Calculated properties

Hf-V-Ni compound Hf2V5Ni3 in P2_1/m, #11 / DFT-r2SCAN / conventional cell volume (40 atoms): 563.6 Å³
cubic zirconium carbide / CHGNet 0.3.0 (machine-learned potential) / conventional cell volume (Z = 4): 105.2 Å³